Calculated properties

FrKMnF5 (Pmmm, orthorhombic) (+3.6% shear strain between [001] and [100]) was studied in HSE06, where its net spin moment equals 0.00 μB/atom. D03 Fe3Co was studied in r2SCAN, where its avg. Bader vol. (Fe) equals 11.3 Å3 and its avg. Bader vol. (Co) equals 11.9 Å3.